Computed values

When LaAg2Al3 (P6/mmm) is calculated with Meep, on r2SCAN, the wire-grid extinction ratio (ER) at λ = 248 nm is 22.6 dB and the wire-grid polarizer transmittance at 248 nm is 49 %.
We ran r²SCAN on Ba2PbTiO6 (Amm2) and found that its electron density-of-states effective mass is 0.49 m_e, its hole density-of-states effective mass is 2.22 m_e, its minimum energy separation to the next conduction band for states near the CBM is 2.50 eV, its smallest principal value of the conduction-band effective mass tensor is 0.48 m_e, its effective electron mass mn* in the direction of largest mass is 0.52 m_e and its energy separation between the CBM and the opposite-spin conduction band edge is 0.00 eV.
We ran r²SCAN on AuRhS2 (R-3m) (at 300 K) and found that its median phonon MFP for thermal transport is 84 nm, its median heat-carrier speed is 2.7 km/s and its median phonon lifetime (heat-carrying modes) is 30 ps.
We ran r²SCAN on Ca2MgSbO6 (P21/c) and found that its ΔEf is -2.46 eV atom⁻¹.
We ran r²SCAN on SrPt3Si2 (P63/mmc) and found that its average Bader charge of Sr is 1.45 e, its average Bader charge of Pt is -1.15 e and its average Bader charge of Si is 1.00 e.
When IrCuAg (P4/nmm) is calculated with r²SCAN, the ρλ along the worst axis is 23.1 ×10⁻¹⁶ Ω m².
We ran rMS-RPBEl on Pt4AuNi5 (P4/mmm) (no spin) (remark: doubtful: it includes the strain energy of another functional's geometry) and found that its total energy minus that of the run with ferromagnetic starting moments is 73.14 meV per Ni atom.
We ran r2SCAN with HSE06 band edges on a missing tin atom in HfSnO4 (Cmmm) and found that its trap level Et − Ev (4+/3+) is 0.34 eV, its trap depth Ec − Et (4+/3+) is 3.78 eV, its trap level Et − Ev (+/0) is 1.32 eV, its trap depth Ec − Et (+/0) is 2.80 eV, its trap level Et − Ev (0/3-) is 1.49 eV and its trap depth Ec − Et (0/3-) is 2.63 eV.
We ran r²SCAN on La6Mg2CoRu (Fm-3m) and found that its density of states at the Fermi energy is 1.11 per eV per atom.
When CaMg14ZnO16 (P4/mmm) is calculated with r²SCAN, the static dielectric constant κ is 11.7.
We ran r2SCAN+U on K2SrMnF6 (P21/c) and found that its cell volume per atom is 16.7 Å³ per atom.
When a (001) slab of V4SbSe8 (F-43m) (15.3 Å film) is calculated with HSE, the vacuum work function is 5.31 eV.
When lithium in an interstitial position in Au2O3 (Fdd2) (in equilibrium with the phases into which the crystal would decompose) is calculated with r2SCAN with HSE06 band edges (remark: further charges may be stable), the defect formation energy of the +1 charge state for EF at the valence band edge is -0.06 eV.
We ran r²SCAN on Sr2InRuO6 (P21/c) (at 300 K) and found that its median phonon MFP for thermal transport is 23 nm, its median heat-carrier speed is 3.0 km/s and its median phonon lifetime (heat-carrying modes) is 7.6 ps.
We ran r2SCAN+rVV10 on MgAl2Se2S2 (R-3m) (remark: without LO-TO splitting) and found that its highest optical phonon frequency at Γ is 584 1/cm.
We ran r2SCAN+U shifted to the HSE06 gap on Ni2(SeO3)F2 (Pnma) and found that its threshold energy for direct absorption of 1 per micrometer is 5.33 eV, its theoretical absorption edge offset above Eg is 0.33 eV, its threshold energy for direct absorption of 10 per micrometer is 5.50 eV, its direct contribution to the absorption coefficient at 589 nm is 0.00 per μm and its limiting efficiency of a 0.5-micrometre-thick solar cell based on the direct absorption spectrum is 0.0 %.
When La2NiPt3Ge4 (P-4m2) is calculated with r²SCAN, the PDOS(EF) of lanthanum 5d orbitals per eV per atom of La is 0.74, the PDOS(EF) of lanthanum 4f orbitals per eV per atom of La is 0.099, the PDOS(EF) of nickel 3d orbitals per eV per atom of Ni is 0.95, the PDOS(EF) of platinum 5d orbitals per eV per atom of Pt is 0.32, the PDOS(EF) of germanium 4s orbitals per eV per atom of Ge is 0.064 and the PDOS(EF) of germanium 4p orbitals per eV per atom of Ge is 0.40.
When a titanium substitutional on niobium in LuNbO4 (P2/c) is calculated with r2SCAN with HSE06 band edges, the PL band width W(300 K) for electron capture by the 0 state is 0.66 eV.
When a film of Pd on AlGaN2(10-10) is calculated with r2SCAN with HSE06 band edges (remark: this method failed its lab check), the Schottky barrier to the conduction band is 2.44 eV and the Schottky barrier to the valence band is 1.74 eV.
When KLi4Ag3Cl12 (Im-3) is calculated with r²SCAN, the density of states at the Fermi energy is 0.74 per eV per atom.
When rock-salt CaS (Fm-3m) is calculated with r²SCAN, the net magnetic moment μ is 0.00 μB per atom.
We ran r²SCAN on a (001) surface slab of Mg2Sc2Zr (about 11 Å thick (on the ordered crystal's own axes), with Li for the outermost Mg) and found that its DOS within ~0.2 eV of EF is 1.019 states/eV per atom.
When Li2EuGeSe3S (Cm) is calculated with r²SCAN, the formation energy relative to the convex hull is 4 meV per atom, the energy of cohesion is 3.78 eV atom⁻¹ and the volumetric mass density is 4.59 g/cc.
We ran r²SCAN on Ru6AlSi5 (Immm) and found that its density of states at the Fermi energy is 0.16 per eV per atom.
When interstitial Li next to interstitial O in diamond cubic Si (Fd-3m) is calculated with r²SCAN, the E_bind for Li_i^{+} + O_i^{0} -> (Li_i–O_i)^{+} (energy cost of separating the pair) is 0.40 eV.
When NbMo (Pm-3m) is calculated with HSE12s, the cell volume per atom is 16.4 Å³ per atom.
We ran r2SCAN+SOC on LaBiS3 (P21/c) and found that its valence-band spin splitting is 0.00 meV, its spin-splitting parameter α of the valence band is 0.00 eV Å, its spin splitting ΔCB is 0.00 meV and its coefficient α of the linear-in-k spin splitting in the conduction band is 0.00 eV Å.
We ran r²SCAN on ordered LiTa0.5Nb0.5O3 (R3) (at 300 K) and found that its third-order anharmonic force in classically sampled thermal configurations as a percent of the harmonic force is 16, its percentage contribution of four-phonon processes to the scattering of heat-carrying phonons is 6 and its percentage contribution of tunneling to thermal conductivity is 9.
When Sm(OH)2Cl (Pnma) is calculated with r²SCAN, the stiffness coefficient c44 is 50.8 GPa, the stiffness coefficient c55 is 12.0 GPa and the stiffness coefficient c66 is 33.5 GPa.
When conduction-band electrons in CuInP2Se6 (P-31c) is calculated with HSE06+SOC, the maximum S²σ/τ at room temperature is 3.7 ×10¹⁰ W/(m K² s), the maximum S²σ/τ at 600 K is 12 ×10¹⁰ W/(m K² s) and the maximum S²σ/τ at 900 K is 22 ×10¹⁰ W/(m K² s).
We ran mBJ on CdZnSnO4 (P2/m) and found that its strong-absorption onset (α = 10 μm⁻¹) is 4.198 eV, its optical reflectance for 589 nm light is 9.334 %, its refractive index at 589 nm is 1.880, its extinction coefficient κ (λ = 589 nm) is 0.000, its refractive index at 193 nm is 1.988 and its extinction coefficient κ (λ = 193 nm) is 0.395.
When a (01-12) slab of delafossite YCuO2 (R-3m) (outermost layer O, subsurface YCu, from the bulk band edges) is calculated with r²SCAN, the E_vac − E_VBM is 4.72 eV.